DFT results

crystal & space group & method & result \\
\hline
Mg2LaY3 & P4/mmm & DFT-r2SCAN & cell volume 182.3 Å³; number of atoms in the cell 6 \\
SrLaZnNbO$_{6}$ & F$\bar{4}$3m, No. 216 & MACE-MPA-0+D3(BJ) (machine-learned potential) & cell volume 517.3 Å³; number of atoms in the cell 40; volume per atom 12.93 Å³ \\
Ga$_{3}$Al$_{2}$N$_{3}$Sb$_{2}$ & R3m, No. 160 & DFT-PBEsol & cell volume (hexagonal axes, Z = 3) 494.5 Å³; volume per atom 16.48 Å³ \\
ZrIBr$_{2}$ & Pmmn, No. 59 & r2SCAN+rVV10 & cell volume (16 atoms) 542.7 Å³ \\
cesium thallium fluoride Cs$_{2}$TlF$_{5}$ & C2/m, No. 12 & DFT-r2SCAN & cell volume 687.4 Å³; number of atoms in the cell 32 \\
wollastonite-2M (CaSiO$_{3}$) & - & DFT-r2SCAN & cell volume (60 atoms) 795.0 Å³ \\
zirconium tantalum aluminum carbide ZrTaAlC & P$\bar{3}$m1, No. 164 & revTPSS & cell volume 124.7 Å³; number of formula units Z 2 \\
PdAu$_{4}$Ag$_{4}$ intermetallic & I4/mmm, No. 139 & EAM (force field) & cell volume 298.2 Å³; number of formula units Z 2 \\
10H-ZnS & P63mc & PET-MAD-S 1.6 (machine-learned potential) & cell volume (Z = 10) 391.6 Å³ \\
SnHfZrTe6 & No. 156 & r2SCAN+rVV10 & cell volume 285.9 Å³; number of atoms in the cell 9; volume per atom 31.77 Å³ \\
calcium rhodium cobalt phosphide CaRhCoP$_{2}$ & I$\bar{4}$m2, No. 119 & DFT-r2SCAN & cell volume (Z = 2) 149.9 Å³; volume per atom 14.99 Å³ \\
Ag2GeTe3 & Cc & DFT-PBEsol & cell volume 725.3 Å³; number of formula units Z 4 \\